{"compound": "Tl2Cu2TiTe4", "space_group": "C222, orthorhombic", "system": "temperature: 300", "method": "Boltzmann equation in r²SCAN+rVV10", "mean phonon thermal conductivity κ_ph at room temperature calculated using r2SCAN with van der Waals corrections [W/m-K]": 0.38}